First-principles data

formula, symmetry, theory, result
Ta2VW5, I4/mmm, r2SCAN, unscreened Drude ħω_p 7.16 eV; plasmonic quality factor −ε_1/ε_2 at 633 nm 0.08; solar absorptance at zero transmittance 36 %; light transmittance τ_v of a 10 nm layer 20 %; width of the hyperbolic frequency range 0.00 eV; mean interband ε″ (800–2500 nm) 30
Ge2Mg2STe3, P4/mmm, SevenNet-0 (machine-learned potential), G_VRH 29.58 GPa; Hill Young's modulus E_H 74.32 GPa; elastic tensor component C11 87.59 GPa; elastic tensor component C12 43.63 GPa; elastic tensor component C13 18.37 GPa; elastic tensor component C33 121.5 GPa
NiCu2, C2/m, PBEsol, mean atomic volume 11 Å³ per atom
MgGaSiN3, Cc, r2SCAN, ΔE_f -1.1 eV atom⁻¹
hexagonal Na3Bi, P6_3/mmc, r2SCAN+rVV10, ∂E_g/∂p 109 meV/GPa; theoretical change in band gap per unit volumetric strain -2.14 eV; theoretical volume deformation potential of the minimum direct band gap -2.14 eV; bulk modulus 19.5 GPa
TiNb4In, Cmmm, r2SCAN, titanium 3d density of states at the Fermi energy per eV per titanium atom 1.04; niobium 4d density of states at the Fermi energy per eV per niobium atom 0.67; indium 5s density of states at the Fermi energy per eV per indium atom 0.024; indium 5p density of states at the Fermi energy per eV per indium atom 0.27
LiPbAcS3, P21/m, r2SCAN + spin-orbit coupling, spin splitting ΔE_VB 0.00 meV; coefficient α of the SOC-induced valence-band spin splitting 0.00 eV Å; SOC-induced conduction-band spin splitting 0.00 meV; spin-splitting parameter α of the conduction band 0.00 eV Å
UNBr, R-3m, r2SCAN+rVV10, U local moment 1.59 μB; N local moment -0.12 μB